DFT results

compound & space group & lab value & theory & formation energy from the elements [eV per atom] \\
\hline
BGa3N2P2 & P3m1 & - & r²SCAN & -0.3 \\
TiZnIn2 & P4/mmm & - & PET-OMAD-S (machine-learned potential) & -0.2 \\
Al2Ba3Si3Zn & P-62m & - & r2SCAN+rVV10 & -0.5 \\
BaC2 & C2/m & BaC2 (I4/mmm): formation enthalpy -74.9 kJ/mol (298.15 K) & LDA & 0.2 \\